Computed values

Calculations on cubic CsI3Pb with MACE-MPA-0 (machine-learned potential) yield a unit cell volume (Z = 1) of 263.4 Å³.
Calculations on GaAlNSb [Pmm2] with AM05 yield a unit-cell volume of 73.52 Å³ and a number of atoms in the cell of 4.
With rigid-ion Morse (force field), we obtain for BaO6SrTi2 [Pm] (remark: doubtful) a unit cell volume (10 atoms) of 124.5 Å³.
With r2SCAN meta-GGA, we obtain for Au5In2Sr [Immm] a unit-cell volume of 362.4 Å³ and a number of formula units Z of 2.
With EAM (force field), we obtain for CuPt [R-3m] a cell volume (hexagonal axes) of 159.8 Å³ and a number of atoms in the cell of 12.
Calculations on Rb5NaH6 [P-62m] with SevenNet-l3i5 (machine-learned potential) yield a cell volume V of 301.2 Å³ and a number of atoms in the cell of 12.
Calculations on PtSr3 [Cmcm] with r2SCAN meta-GGA yield a unit-cell volume of 612.3 Å³ and a number of formula units Z of 4.
With HSE06 hybrid DFT, we obtain for Ti4TaV3Mn2 [Amm2] a unit cell volume of 290.4 Å³ and a number of formula units Z of 2.
Calculations on AlLiO2 [P6_3mc] with r2SCAN0 yield a cell volume of 63.44 Å³ and a number of atoms in the cell of 8.
Calculations on MgCu2-type Ni2Sc with SevenNet-0 (machine-learned potential) yield a volume of the unit cell of 328.2 Å³, a number of atoms in the cell of 24 and a volume per atom of 13.67 Å³.
With OFR2, we obtain for Al3BP3Sb [P3m1] a cell volume V of 160.6 Å³ and a number of formula units Z of 1.
Calculations on InNbO2Te2 [P2_1] with PET-OMat-S (machine-learned potential) yield a unit cell volume (Z = 2) of 275.7 Å³.
With GGA-PBEsol, we obtain for cubic perovskite CaO3Sn a unit-cell volume (Z = 1) of 64.71 Å³ and a volume per atom of 12.94 Å³.
Calculations on AgH6MgRh [F-43m] with r2SCAN meta-GGA yield a cell volume V (36 atoms) of 308.1 Å³.
With r2SCAN meta-GGA, we obtain for K2O [Fd-3m] a conventional cell volume (Z = 16) of 1493 Å³ and a volume per atom of 31.11 Å³.
Calculations on Cs5F6K [C2/m] with r2SCAN meta-GGA yield a unit cell volume (24 atoms) of 616.8 Å³ and a volume per atom of 25.70 Å³.